Computed values

| Compound | Symmetry | Functional | Resistivity times mean free path along worst axis [×10⁻¹⁶ Ω m²] |
|---|---|---|---|
| AuRuTe4 | P2/m | r²SCAN+rVV10 | 117 |